Computed values

[r2SCAN+rVV10] SrCuAlTe₃ (P2₁/m): elastic tensor component C44 = 27.5 GPa, elastic tensor component C55 = 27.2 GPa, elastic tensor component C66 = 29.7 GPa, elastic tensor component C15 = 1.4 GPa, elastic tensor component C25 = 2.6 GPa, elastic tensor component C35 = 6.6 GPa
[r²SCAN] CaMg2AsN (P4/mmm): elastic tensor component C11 = 174 GPa, elastic tensor component C12 = 60.6 GPa, elastic tensor component C13 = 26.8 GPa, elastic tensor component C33 = 169 GPa, elastic tensor component C44 = 61.5 GPa, elastic tensor component C66 = 97.6 GPa
[r2SCAN+rVV10] C₁₆H₁₂CdN₁₀O₆ (P1̄): elastic tensor component C44 = 4.5 GPa, elastic tensor component C55 = 5.0 GPa, elastic tensor component C66 = 10.9 GPa, elastic tensor component C14 = 0.5 GPa, elastic tensor component C15 = -7.9 GPa, elastic tensor component C16 = -2.8 GPa
[r2SCAN+U] Ba₂CaCoV₂F₁₄ (C2/c): elastic tensor component C46 = -1.3 GPa
[r²SCAN] ZnSbF₆ (R3̄): elastic tensor component C11 = 36.6 GPa, elastic tensor component C12 = -14.6 GPa, elastic tensor component C13 = 16.1 GPa, elastic tensor component C33 = 65.0 GPa, elastic tensor component C44 = 35.0 GPa, elastic tensor component C14 = -16.3 GPa
[r²SCAN] La₄Sn₂O (P2₁/m): elastic tensor component C11 = 88.9 GPa, elastic tensor component C12 = 20.1 GPa, elastic tensor component C13 = 35.1 GPa, elastic tensor component C22 = 78.9 GPa, elastic tensor component C23 = 29.4 GPa, elastic tensor component C33 = 110 GPa
[r2SCAN+rVV10] K3BiP2S8 (P212121): elastic tensor component C44 = 7.8 GPa, elastic tensor component C55 = 5.7 GPa, elastic tensor component C66 = 9.1 GPa
[r²SCAN] Al5S8 (F-43m): elastic tensor component C11 = 104 GPa, elastic tensor component C12 = 55.3 GPa, elastic tensor component C44 = 31.6 GPa
[r²SCAN] Ba₂Pd₆CuSi (C2/m): elastic tensor component C11 = 123 GPa, elastic tensor component C12 = 66.1 GPa, elastic tensor component C13 = 62.1 GPa, elastic tensor component C22 = 125 GPa, elastic tensor component C23 = 63.0 GPa, elastic tensor component C33 = 114 GPa
[r²SCAN] BaSr3Zn8 (P3m1): elastic tensor component C11 = 55.9 GPa, elastic tensor component C12 = 23.6 GPa, elastic tensor component C13 = 22.7 GPa, elastic tensor component C33 = 102 GPa, elastic tensor component C44 = 20.3 GPa, elastic tensor component C14 = 0.1 GPa
[r2SCAN+U] La2MnCrO6 (P-1): elastic tensor component C24 = -0.8 GPa, elastic tensor component C25 = -3.0 GPa, elastic tensor component C26 = -12.6 GPa, elastic tensor component C34 = -6.1 GPa, elastic tensor component C35 = 4.4 GPa, elastic tensor component C36 = -7.8 GPa
[r2SCAN+U] La2Co2O5 (Pnma): elastic tensor component C11 = 128 GPa, elastic tensor component C12 = 86.8 GPa, elastic tensor component C13 = 97.8 GPa, elastic tensor component C22 = 189 GPa, elastic tensor component C23 = 123 GPa, elastic tensor component C33 = 174 GPa
[r²SCAN] ZnCo₄S₈ (F4̄3m): elastic tensor component C11 = 122 GPa, elastic tensor component C12 = 64.0 GPa, elastic tensor component C44 = 0.5 GPa
[r²SCAN] CaRhZn (Imma): elastic tensor component C44 = 40.7 GPa, elastic tensor component C55 = 50.0 GPa, elastic tensor component C66 = 27.8 GPa
[r²SCAN] Ru₂GeSi (P4/mmm): elastic tensor component C11 = 488 GPa, elastic tensor component C12 = 137 GPa, elastic tensor component C13 = 147 GPa, elastic tensor component C33 = 465 GPa, elastic tensor component C44 = 71.5 GPa, elastic tensor component C66 = 67.5 GPa
[r2SCAN+rVV10] C₁₀H₂₃NOZn (P1̄): elastic tensor component C45 = 1.5 GPa, elastic tensor component C46 = 0.6 GPa, elastic tensor component C56 = 1.4 GPa
[r²SCAN] CrRh₆Pt (P4/mmm): elastic tensor component C11 = 390 GPa, elastic tensor component C12 = 189 GPa, elastic tensor component C13 = 175 GPa, elastic tensor component C33 = 394 GPa, elastic tensor component C44 = 175 GPa, elastic tensor component C66 = 190 GPa
[r²SCAN] AgCuF₆ (R3̄): elastic tensor component C11 = 60.9 GPa, elastic tensor component C12 = -5.7 GPa, elastic tensor component C13 = 31.9 GPa, elastic tensor component C33 = 92.6 GPa, elastic tensor component C44 = 51.4 GPa, elastic tensor component C14 = -24.1 GPa
[r²SCAN] LaMgAg4In2 (R-3m): elastic tensor component C11 = 123 GPa, elastic tensor component C12 = 58.7 GPa, elastic tensor component C13 = 51.1 GPa, elastic tensor component C33 = 81.2 GPa, elastic tensor component C44 = 21.3 GPa, elastic tensor component C14 = -14.4 GPa
[r²SCAN] In2AlCrSe6 (C2/c): elastic tensor component C11 = 85.7 GPa, elastic tensor component C12 = 35.1 GPa, elastic tensor component C13 = 36.0 GPa, elastic tensor component C22 = 114 GPa, elastic tensor component C23 = 45.4 GPa, elastic tensor component C33 = 107 GPa
[r²SCAN] Zr₃PdPt₂Zn₂Al (Amm2): elastic tensor component C44 = 52.8 GPa, elastic tensor component C55 = 77.4 GPa, elastic tensor component C66 = 80.2 GPa
[r2SCAN+U] MnTi₂NbO₈ (Cmmm): elastic tensor component C11 = 431 GPa, elastic tensor component C12 = 10.4 GPa, elastic tensor component C13 = 164 GPa, elastic tensor component C22 = 404 GPa, elastic tensor component C23 = 126 GPa, elastic tensor component C33 = 476 GPa
[r²SCAN] Ba13Au2 (P-1): elastic tensor component C45 = 0.7 GPa, elastic tensor component C46 = -1.2 GPa, elastic tensor component C56 = 1.5 GPa
[r2SCAN+U and HSE06] LaMgFeSnO₆ (Pc): elastic tensor component C44 = 76.5 GPa, elastic tensor component C55 = 84.6 GPa, elastic tensor component C66 = 72.6 GPa, elastic tensor component C15 = 1.6 GPa, elastic tensor component C25 = 2.7 GPa, elastic tensor component C35 = -6.5 GPa